Simulation summary

VIn₃F₆ in Pnnm, #58
functional: r2SCAN+U
effective hole mass along the crystallographic c axis: 0.22 m0
hole effective mass along [100]: 3.5 m0
b-axis hole effective mass: 4.7 m0

Ba4Sb2O in P21/m
functional: r2SCAN+rVV10 shifted to the HSE06 gap
long-wavelength limit of the optical refractive index n∞: 2.85
high-frequency dielectric constant: 8.14
589 nm refractive index: 3.70
long-wavelength refractive-index anisotropy: 0.092
Δn(589 nm): 0.461
E_onset (direct absorption, α = 1/μm): 1.50 eV

BiSnF7 in P21/c
functional: r2SCAN meta-GGA
hole effective mass at 6 degrees from the direction perpendicular to the bc plane: 0.52 m0
b-axis hole effective mass: 1.4 m0
hole mass 6° off the c-axis: 2.5 m0

FeMgPb₂O₆ in R3, #146
functional: r2SCAN+U
Fe–O nearest-neighbor distance: 1.97 Å
Mg–O nearest-neighbor distance: 2.07 Å
Pb–O nearest-neighbor distance: 2.15 Å

BaGe₄O₉ in P321, #150
functional: r2SCAN meta-GGA
C11: 156 GPa
C12: 68.7 GPa
C13: 64.9 GPa
C33: 183 GPa
C44: 52.4 GPa
C14: 3.7 GPa

single-layer GaSe on a Ti (0001) electrode
functional: r2SCAN+rVV10
remark: the sheet didn't stay whole
work of adhesion W_adh for rigid separation: 5.01 J/m2
vertical separation dz at the interface: 1.90 Å
work function Φ of the contact: 4.75 eV
sheet-induced vacuum level shift: 0.194 eV

UCa₂Na₃Se₆ in C2/m, #12
functional: r2SCAN+rVV10
average Bader volume per Na atom: 9.6 Å³
average Bader volume per Ca atom: 13.7 Å³
average Bader volume per U atom: 19.6 Å³
average Bader volume per Se atom: 38.4 Å³

Y₂CTe in R3̄m, #166
functional: HSE06 hybrid DFT
calculated VBM–CBM gap: 0.0 eV

Al₂Ni₉V in P4/mmm, #123
functional: r2SCAN meta-GGA
shear modulus G: 108 GPa
elastic modulus (E): 277 GPa

Ga₂CrV₃N₂ in P3m1, #156, double counting: following, bands: r2scan, kelvin: 600
functional: r2SCAN+DMFT at 600 K
proportion of states on the magnetic ions at the poorer edge of the DMFT band gap, defined as 0 if the gap is absent or set by a broad band: 0.00 %

La₃PN₅ in I4/mcm, #140
functional: r2SCAN meta-GGA
number of electrons in occupied 5d states per La atom: 1.4
occupied La 5d band centre relative to EF: -2.58 eV
number of electrons in occupied 4f states per La atom: 0.2
occupied La 4f band centre relative to EF: -1.53 eV
number of electrons in occupied 3p states per P atom: 1.1
occupied P 3p band centre relative to EF: -4.79 eV

InGa4P2As3 in Imm2, -2% uniaxial strain along [010]
functional: HSE06 hybrid DFT
longest As–neighbour distance in the first coordination sphere: 2.593 Å
mean strain normal to the load axis: 0.541 %

L12 Pt₃Mn
functional: r2SCAN meta-GGA
E_form: -0.5 eV/atom

OsTaLiGe in F4̄3m, #216
functional: PET-OMat-S (machine-learned potential)
lowest optical-branch frequency at the BZ center (negative for an imaginary mode): 168.5 cm⁻¹
isotropic average of the lattice thermal conductivity tensor at 300 K: 20.90 W/m-K
Tr(κL)/3 at 300 K with zero isotopic mass variance: 22.09 W/m-K

SnAcCsS₄ in P2₁/m, #11
functional: r2SCAN+rVV10
EFG tensor eigenvalue Vzz for Cs: 4.39 ×10²¹ V/m²
η of the EFG at Cs: 0.22
absolute value of eQV_zz/h at the cesium nucleus: 0.364 MHz
Cs NQR frequency ν_NQR (highest line): 0.078 MHz
EFG tensor eigenvalue Vzz for Ac: 20.1 ×10²¹ V/m²
η of the EFG at Ac: 0.86

CrTl₂LiF₆ in Fm3̄m, #225
functional: r2SCAN+U
net magnetic moment μ: 0.3 μ_B/atom